Computed values

At the r2SCAN with spin–orbit coupling level, negative charge carriers (e⁻) in LiTa3O8 (C2/c, #15) shows a Seebeck coefficient at 900 K (doping 1e+18 per cm³) of -728 μV/K, a Seebeck coefficient at 900 K (doping 1e+19 per cm³) of -530 μV/K, a Seebeck coefficient at 900 K (doping 1e+20 per cm³) of -332 μV/K and a Seebeck coefficient at 900 K (doping 1e+21 per cm³) of -142 μV/K. At the HSE06 with spin–orbit coupling level, holes in RbCdAuS2 (Pcca) shows a Seebeck coefficient at 900 K (doping 1e+18 per cm³) of 660 μV/K, a Seebeck coefficient at 900 K (doping 1e+19 per cm³) of 462 μV/K, a Seebeck coefficient at 900 K (doping 1e+20 per cm³) of 271 μV/K and a Seebeck coefficient at 900 K (doping 1e+21 per cm³) of 120 μV/K.